formula & space group & theory & result \\
\hline
LaOs2Hg2C & P4/mmm & LDA & unit-cell volume (6 atoms) 105.2 Å³ \\
wurtzite CdSe & P63mc & r2SCAN & unit-cell volume (4 atoms) 115.7 Å³ \\
InCuHf & P$\bar{6}$2m, hexagonal & r2SCAN & unit cell volume (Z = 3) 161.8 Å³ \\
GaCo$_4$Mn$_3$ & Imm2, orthorhombic & r2SCAN & unit-cell volume 195.5 Å³; number of formula units Z 2 \\
YbPd2Pt & P4/mmm & PBEsol & unit cell volume 63.38 Å³; number of formula units Z 1 \\
2H-GaSb & - & PET-OMat-S (machine-learned potential) & conventional cell volume (4 atoms) 120.1 Å³ \\
BaCaCdSb2 & Cmc21 & PET-OMat-S (machine-learned potential) & unit cell volume 679.2 Å³; number of formula units Z 4 \\
W$_5$Ta$_4$ & P$\bar{3}$m1, trigonal & HSE06 & cell volume (9 atoms) 149.9 Å³ \\